PdPtAgGa (space group I4/mmm) / HSE06 / lowest optical phonon frequency at Γ (imaginary shown as negative) 80.38 cm-1
In2Al2As3Sb (space group R3m) / SG4 / lowest optical phonon frequency at Γ (imaginary shown as negative) 25.30 cm-1
tetragonal AuSbSr₂ (space group P4/mmm) / PET-OMAD-S (machine-learned potential) / lowest optical phonon frequency at Γ (imaginary shown as negative) 31.32 cm-1
orthorhombic Ir₂O₈TaV (space group Immm), (001)-plane biaxial strain: +1% / PET-OMat-S (machine-learned potential) / lowest optical phonon frequency at Γ (imaginary shown as negative) 103.6 cm-1
γ′-Ni3Al (space group Pm-3m), +2.4% biaxial strain in the (110) plane / HISS / lowest optical phonon frequency at Γ (imaginary shown as negative) 205.0 cm-1
Ta3S2 (space group I4/mmm) / rVV10 / lowest optical phonon frequency at Γ (imaginary shown as negative) 60.75 cm-1
tetragonal NiTa (space group P4/nmm), +1.5% biaxial strain in (001), no Poisson relaxation / EAM (force field) / lowest optical phonon frequency at Γ (imaginary shown as negative) 106.6 cm-1
orthorhombic S₃Sc₂ (space group Pbcn) / MACE-MPA-0 (machine-learned potential) / lowest optical phonon frequency at Γ (imaginary shown as negative) 43.07 cm-1
trigonal Ag₂CuPt₃ (space group P-3m1), +2% uniaxial deformation along [11-20] / r2SCAN / lowest optical phonon frequency at Γ (imaginary shown as negative) 32.18 cm-1
Zn3PdAg (space group C2/c), on the lattice of Ni3PdAg / PBEsol / lowest optical phonon frequency at Γ (imaginary shown as negative) 68.71 cm-1